Computed values

LuDyO$_{4}$ in Cm, #8 by r2SCAN meta-GGA → maximum local spin moment 4.850 Bohr magnetons
tetragonal IrCs2Cl2Br4 in #139 by HSE06 hybrid DFT → maximum local spin moment 0.720 Bohr magnetons
C$_{4}$H$_{12}$Br$_{4}$FeP in F-43m, #216, under 0.5 GPa by DFT-LDA → maximum local spin moment 3.558 Bohr magnetons
GdInCl$_{6}$ in C2/c, #15 by Hartree-Fock → maximum local spin moment 6.923 Bohr magnetons